Computed values

Compound; Method; Remark; Electron barrier [eV]; Hole barrier [eV]
copper zinc germanium selenide (101) (I-42m) with a Zr2Ni(101) (I4/mcm) overlayer; r2SCAN+rVV10 with HSE06 band edges; this method failed a lab check: a barrier's change between two metals on one substrate; -0.07; 0.87